Computed values

At the r2SCAN meta-GGA level, the interface between Ru2Si and GaN (000-1) shows a specific interfacial energy of 1.91 J/m2.
At the r2SCAN meta-GGA level, Mg2Si5O12 (P2/c) shows a magnetic moment per atom of 0.0 μB/atom.
According to r2SCAN meta-GGA, M-terbium tantalate (600 K) has a wavenumber below which vibrational modes carry 50% of the heat current of 70 1/cm and a wavenumber below which vibrational modes carry 90% of the heat current of 381 1/cm.
At the r2SCAN meta-GGA level, the (001) surface of Ir2Rh (Immm) (8.1 Å film) shows a work function of 4.8 eV.